{"compound": "N3VZn2", "space_group": "Cmc21", "system": "Zn-on-N antisite defect (Zn_N), Wyckoff position 4a at (0, 0.35, 0.85), chemical potentials set by the host's decomposition phases", "method": "r²SCAN with HSE06 band edges", "remark": "further charges may be stable", "defect formation energy with EF halfway between the VBM and CBM [eV]": 2.77}
{"compound": "TlBiS2", "space_group": "R-3m", "system": "interstitial Tl", "method": "HSE06 hybrid DFT", "donor level (0/1+) above Ev [eV]": 0.83, "donor ionization energy (0/1+) [eV]": 0.00}
{"compound": "Al5NbRu6", "space_group": "Cmmm", "method": "r2SCAN meta-GGA", "L*": 68, "CIE a*": -2, "b*": -9, "metric chroma C*ab": 9}
{"compound": "Sr2PbS3", "space_group": "C2/c", "method": "r2SCAN meta-GGA", "mass density [g/cm3]": 4.839, "average nearest-neighbor distance [Å]": 3.004, "a-axis length [Å]": 7.389, "cell parameter along the b axis [Å]": 12.78, "unit-cell parameter c [Å]": 7.381, "angle β between the conventional lattice vectors a and c [°]": 109.5}
{"compound": "GeMnRhZr", "space_group": "F-43m", "method": "HSE06 hybrid DFT", "formation enthalpy [eV per atom]": -0.33}
{"compound": "Pt2S2Se4Ti", "space_group": "P3m1", "method": "HSE06+D3(BJ)", "V/N [Å³/atom]": 19.2}
{"compound": "LaO4Ta", "space_group": "Cmc21", "method": "HSE06 hybrid DFT", "theoretical energy band gap [eV]": 4.90}
{"compound": "NaO4Re", "space_group": "I41/a", "method": "r2SCAN meta-GGA", "Re–O nearest-neighbor distance [Å]": 1.73, "Na–O nearest-neighbor distance [Å]": 2.50}
{"compound": "F10FrLu3", "space_group": "P3m1", "method": "r2SCAN meta-GGA", "E_above_hull [meV/atom]": 0.0, "mass density [g/cm3]": 6.61, "DFT+SOC formation energy [eV per atom]": -4.185}
{"compound": "CoNbTa2Zr2", "space_group": "C2/m", "system": "uniaxially strained by +1% along [001]", "method": "r2SCAN meta-GGA", "electronic density of states near the Fermi level (within about 0.2 eV) [states/eV per atom]": 0.653, "strain energy [meV/atom]": 0.997, "uniaxial stress (+ tensile, − compressive) [GPa]": 1.718}
{"compound": "Pb5S5SnTe", "space_group": "P3m1", "method": "HSE06 hybrid DFT", "theoretical energy band gap [eV]": 0.38}
{"compound": "γ-O2Se", "method": "r²SCAN+rVV10 and r²SCAN", "remark": "signs depend on the cell's orientation", "piezoelectric charge coefficient d15 [pC/N]": -68.2, "piezoelectric charge coefficient d24 [pC/N]": -33.5, "piezoelectric charge coefficient d31 [pC/N]": -2.9, "piezoelectric charge coefficient d32 [pC/N]": 11.6, "piezoelectric charge coefficient d33 [pC/N]": -32.4}
{"compound": "PtGe/GaN(0001)", "method": "r²SCAN with HSE06 band edges", "remark": "this method failed its lab check", "barrier height ΦBn [eV]": 1.35, "barrier height ΦBp [eV]": 1.80}
{"compound": "O2Sc5", "space_group": "C2/c", "method": "r2SCAN meta-GGA", "maximum local magnetic moment [μ_B]": 0.27, "magnetisation μ0M [T]": 0.00, "magnitude of the spin polarization at the Fermi level [%]": 0.00}
{"compound": "chalcopyrite ZnSnN2", "space_group": "I-42d", "system": "(110) surface, 10.0 Å film", "method": "HSE06 hybrid DFT", "γ_surf [J/m²]": 1.65}
{"compound": "TaMnFe", "space_group": "Imma", "method": "r2SCAN meta-GGA", "principal component of the electric field gradient at the tantalum site [×10²¹ V/m²]": 0.99, "asymmetry parameter of the electric field gradient at Ta": 0.14, "size of the Ta NMR quadrupolar coupling CQ [MHz]": 75.8, "Ta NQR frequency ν_NQR (highest line) [MHz]": 16.2, "principal component of the electric field gradient at the manganese site [×10²¹ V/m²]": -3.40, "asymmetry parameter of the electric field gradient at Mn": 0.03}